Computed values

Q: What does PET-OMat-S (machine-learned potential) give for hexagonal zirconium nitride (No. 194)?
A: The volume of the conventional unit cell (Z = 2) is 50.55 Å³ and the volume per atom is 12.64 Å³.

Task: estimate the PET-MAD-S 1.6 (machine-learned potential) result for orthorhombic LaHfGa2 (No. 65).
Answer: cell volume 176.3 Å³, number of formula units Z 2 and volume per atom 22.04 Å³

Task: estimate the r2SCAN+rVV10 result for orthorhombic Mn3TiO2N2 (No. 31).
Answer: unit cell volume (16 atoms) 198.2 Å³

Q: What does GFN1-xTB (tight binding) give for trigonal Sn2Ge5Si5 (No. 156)?
A: The volume of the conventional unit cell is 294.4 Å³ and the number of atoms in the cell is 12.

Task: estimate the PBEsol result for rhombohedral K4ZnPAs (No. 160).
Answer: conventional cell volume (hexagonal axes) 717.1 Å³ and number of formula units Z 3

Task: estimate the r2SCAN+SOC result for cubic lanthanum dihydride.
Answer: unit cell volume (12 atoms) 181.8 Å³

Task: estimate the r2SCAN result for Mg2HfPO6 (R3).
Answer: unit cell volume (hexagonal axes, Z = 3) 342.1 Å³

Task: estimate the PBEsol result for monoclinic Tl5Br4I (No. 12).
Answer: volume of the conventional unit cell (20 atoms) 724.8 Å³ and volume per atom 36.24 Å³

Q: What does r2SCAN+rVV10 give for orthorhombic bismuth selenobromide (No. 62)?
A: The unit-cell volume (Z = 4) is 357.4 Å³ and the volume per atom is 29.78 Å³.

Q: What does r2SCAN+rVV10 give for Ca6Bi2P (P21/c)?
A: The unit cell volume is 599.4 Å³ and the number of formula units Z is 2.

Q: What does OFR2 give for TiNi4Al5 (P4/mmm)?
A: The cell volume V (10 atoms) is 125.0 Å³.

Q: What does r2SCAN give for tetragonal Sc4FeCo3 (No. 139)?
A: The volume of the unit cell (16 atoms) is 237.6 Å³.

Task: estimate the PBEsol result for hexagonal mercury sulfide (No. 194).
Answer: unit-cell volume (Z = 2) 99.95 Å³

Q: What does r2SCAN give for tetragonal MnFe4Co15 (No. 123)?
A: The volume of the conventional unit cell is 223.3 Å³ and the number of formula units Z is 1.

Q: What does PBEsol give for Ti3Rh2SnO (Fd-3m)?
A: The cell volume (112 atoms) is 1583 Å³.

Task: estimate the MACE-MPA-0 (machine-learned potential) result for rhombohedral MgCdTi2O6 (No. 146).
Answer: unit cell volume (hexagonal axes) 337.8 Å³ and number of formula units Z 3

Task: estimate the GFN1-xTB (tight binding) result for GeSi3 (P-4m2).
Answer: volume of the conventional unit cell 90.22 Å³ and number of formula units Z 1

Q: What does PBEsol give for tetragonal Co4NiAl3 (No. 99)?
A: The unit cell volume is 92.67 Å³ and the number of formula units Z is 1.

Task: estimate the r2SCAN result for orthorhombic BaNi2P3 (No. 63).
Answer: unit-cell volume (Z = 4) 465.1 Å³ and volume per atom 19.38 Å³

Task: estimate the PBEsol result for hexagonal Sc2N (No. 186).
Answer: unit cell volume 93.91 Å³ and number of formula units Z 2

Task: estimate the r2SCAN result for YAg2P2 (I4/mmm).
Answer: cell volume V (Z = 2) 186.0 Å³

Task: estimate the PET-OMat-S (machine-learned potential) result for hexagonal tungsten mononitride (No. 194).
Answer: unit cell volume 82.38 Å³ and number of atoms in the cell 8

Task: estimate the SCAN+rVV10 result for rhombohedral magnesium cyanamide (No. 166).
Answer: unit cell volume (hexagonal axes, Z = 3) 127.6 Å³ and volume per atom 10.64 Å³

Q: What does PBEsol give for TiZrMo4 (F-43m)?
A: The cell volume is 411.0 Å³, the number of formula units Z is 4 and the volume per atom is 17.13 Å³.